{"formula": "Ta2Pd9Ag", "sg": "P4/mmm", "xc": "r2SCAN", "incompressibility [GPa]": 194}
{"formula": "orthorhombic RuMoV6", "sg": "Amm2", "xc": "r2SCAN", "incompressibility [GPa]": 224}
{"formula": "monoclinic V2Ti2CN3", "sg": "Pm", "xc": "PET-MAD-S 1.6 (machine-learned potential)", "incompressibility [GPa]": 266}
{"formula": "orthorhombic TaTiP", "sg": "Pnma", "xc": "r2SCAN", "incompressibility [GPa]": 194}
{"formula": "DyFe2Ge2", "sg": "I4/mmm", "xc": "r2SCAN", "incompressibility [GPa]": 115}
{"formula": "tetragonal MgLiRbSe2", "sg": "I-4m2", "xc": "SevenNet-0 (machine-learned potential)", "incompressibility [GPa]": 20}
{"formula": "Y5MgZn6", "sg": "Immm", "xc": "r2SCAN", "incompressibility [GPa]": 62}
{"formula": "tetragonal AuNiTi", "sg": "I4mm", "xc": "r2SCAN", "incompressibility [GPa]": 182}
{"formula": "MgZn3S3Te", "sg": "Amm2", "xc": "PET-MAD-S 1.6 (machine-learned potential)", "incompressibility [GPa]": 62}
{"formula": "bøgvadite (Al4SrBa2Na2F20)", "xc": "r2SCAN", "incompressibility [GPa]": 67}
{"formula": "monoclinic barium bismuth oxide", "sg": "C2/m", "xc": "r2SCAN", "incompressibility [GPa]": 67}
{"formula": "LaMgPt2Ge2", "sg": "P-3m1", "xc": "r2SCAN", "incompressibility [GPa]": 116}